Computed values

According to r²SCAN+rVV10, monoclinic Nb2PtSe4S2 (No. 12) has an elastic constant (C11) of 40.0 GPa, an elastic constant (C12) of 12.2 GPa, an elastic constant (C13) of 19.6 GPa, an elastic constant (C22) of 150 GPa, an elastic constant (C23) of 27.6 GPa and an elastic constant (C33) of 150 GPa.
According to HSE06 with r²SCAN's spin-orbit shift, monolayer BiOI stacked on monolayer MoS2 has a theoretical lower sheet's gap of 2.07 eV and a theoretical upper sheet's gap of 2.01 eV.
At the r²SCAN+rVV10 level, PdGeTe4 (Cmc21) shows a mean Bader charge (Pd) of -0.22 e, a mean Bader charge (Ge) of 0.43 e and a mean Bader charge (Te) of -0.05 e.
At the r²SCAN level, monoclinic Zr2CoNi6 (No. 12) shows a resistivity times mean free path along worst axis of 15.1 ×10⁻¹⁶ Ω m² and a spin polarisation of current of 9 %.
According to r²SCAN+rVV10 shifted to the HSE06 gap, Rb3LiCe2S6 (C2/m) has a refractive index at 589 nm (perpendicular to the ab plane) of 2.29, a refractive index at 589 nm (along b) of 2.60 and a refractive index at 589 nm (along a) of 2.60.
According to r²SCAN with HSE06 band edges, a phosphorus-for-sulfur substitution in beta-CuSCN (No. 186) has a transition level above valence band (0/-1) of 1.19 eV and a transition level below conduction band (0/-1) of 2.01 eV.
At the r²SCAN level, rhombohedral Y2Zn2Te (No. 166) shows a unscreened plasma energy of free electrons of 3.26 eV, a least unscreened plasma energy over polarisations of 2.63 eV, a lowest plasmon of 14.11 eV, a sunlight absorbed by an opaque piece of 51 %, a daylight through a 10 nm film of 53 % and a width of hyperbolic range of 0.00 eV.
According to a fit to the RPA's screening (on r²SCAN's bands), trirutile-type Al2TeO6 has an inverse range of the screening of 1.48 Å⁻¹.
At the SG4 level, orthorhombic Li2PbSe3 (No. 44) shows a lowest optical phonon at the zone centre (negative if imaginary) of 32.16 cm⁻¹.
According to r²SCAN + spin-orbit coupling, tetragonal ScNi2B2 (No. 139) has a spin magnetisation of 0.07 T.
According to r²SCAN+rVV10, Im-3m Cr(111) on R-3m YOF(0001) has a shortest distance across of 2.18 Å and an interface dipole of 0.774 eV.
At the r²SCAN level, tetragonal YMn2Ga5 (No. 139) shows a volume of 16.7 Å³/atom.